B2 Ba1 Rh2 (#70) by r²SCAN => K0 137 GPa